Calculated properties

## PdGeO₄ (space group C2/m), Oᵢ, in equilibrium with the phases into which the crystal would decompose
r²SCAN+rVV10 with HSE06 band edges results
formation energy with Fermi level at valence band top (charge 0): 2.08 eV
formation energy with Fermi level at valence band top (charge -1): 5.44 eV

## CaMg₂Ti₂O₇ (space group Cmc2₁)
r²SCAN results
energy above hull: 51 meV/atom
cohesive energy: 6.13 eV/atom
density: 3.86 g/cm³

## AgCuPO₄ (space group I4̄), at 300 K
r²SCAN results
median speed (heat carriers along the best direction): 1.6 km/s
median lifetime (heat carriers along the best direction): 4.2 ps

## a-O-Al-Si (25 at.% Al and 12.5 at.% Si, balance O), Cuᵢ
HSE results
remark: this method missed its lab check; a learned potential made the glass; HSE06 spreads holes too much in silica
standard deviation over sites of the vertical level above valence band (charge +2 to +1): 0.40 eV
standard deviation over sites of the vertical level above valence band (charge 0 to +1): 0.52 eV
standard deviation over sites of the vertical level above valence band (charge 0 to -1): 0.11 eV
standard deviation over sites of the vertical level above valence band (charge -1 to 0): 0.76 eV

## Pm-3m SrTiO3(100) on P43212 Cu2S(101)
r²SCAN+rVV10 results
work of separation: 0.764 J/m²
shortest distance across: 1.88 Å
interface dipole: -1.83 eV

## AlN (space group P4₂/mnm), P_N, in the growth that favours it most
r²SCAN with HSE06 band edges results
remark: further charges may be stable
formation energy with Fermi level at valence band top (charge +2): 1.32 eV
formation energy with Fermi level at valence band top (charge +1): 1.65 eV
formation energy with Fermi level at valence band top (charge 0): 2.85 eV
formation energy with Fermi level at valence band top (charge -1): 8.61 eV

## La₂AuAl₇ (space group P4mm)
GGA-PBEsol results
lowest optical phonon at the zone centre (negative if imaginary): 60.62 cm⁻¹
resistivity from phonons at 300 K (in the basal plane): 35.73 μΩ cm
resistivity from phonons at 300 K (along c): 52.87 μΩ cm
electron-phonon coupling constant λ: 0.235
electrons' mean free path at 300 K: 9.186 nm

## SrCdP₄O₁₂ (space group P2₁/c)
r²SCAN results
electron mass (at 9° from the normal to the ab plane): 0.54 m_e
electron mass (along b): 0.56 m_e
electron mass (at 9° from a): 0.60 m_e